## rhombohedral AlBP2 in R3m, #160
mBEEF results
unit cell volume (hexagonal axes): 190.3 Å³
number of formula units Z: 3

## orthorhombic BaCaGe in Pnma, #62
DFT-HSE06 results
conventional cell volume (Z = 4): 404.4 Å³